Simulation summary

Formula; Space group; Case; Theory; Remark; Result
Au2InTe3; Cc, No. 9; -; r2SCAN+rVV10; -; formation energy -0.14 eV per atom
In2Al4P3Bi3; P3m1, No. 156; -; LDA; doubtful: it includes the strain energy of another functional's geometry; formation energy -0.08 eV per atom
zinc-blende MgS; -; -; PBEsol, with HSE06's band energies; -; ambipolar mobility 16.2 cm²/(V s)
FePt6Au; P4/mmm, No. 123; -; r²SCAN; -; "field gradient Vzz (Fe) -0.36 ×10²¹ V/m²; field gradient's asymmetry (Fe) 0.00"
NaMoO2(AsO4); Pca21, No. 29; -; r²SCAN; -; "mean Bader charge (Na) 0.91 e; mean Bader charge (Mo) 2.85 e; mean Bader charge (As) 2.86 e; mean Bader charge (O) -1.10 e"
Cu2MnGeSe4; Pmn21, No. 31; (010)-oriented surface, outermost layer 2 Se, subsurface 2 Cu; r²SCAN; -; surface energy 0.21 J/m²
Y3AlS; Pnma, No. 62; -; r2SCAN+rVV10; -; "electrons per atom (filled shells, Y 4d) 2.1; band centre from the Fermi level (filled shells, Y 4d) -1.98 eV; electrons per atom (filled shells, Al 3p) 2.5; band centre from the Fermi level (filled shells, Al 3p) -1.43 eV; electrons per atom (filled shells, S 3p) 4.5; band centre from the Fermi level (filled shells, S 3p) -5.18 eV"
C14H11ClN2OS; P-1, No. 2; -; r2SCAN+rVV10; -; electron effective mass 5.70 electron masses